Computed values

ZrMn2Pt9 in P4/mmm; r2SCAN; energy above the convex hull 8 meV per atom; cohesive energy 5.99 eV atom⁻¹; D(EF) 0.73 per eV per atom; unrenormalized Sommerfeld coefficient γ0 20.8 mJ/(mol K²); D_calc 17.56 g/cm3; SOC-corrected formation energy -0.689 eV atom⁻¹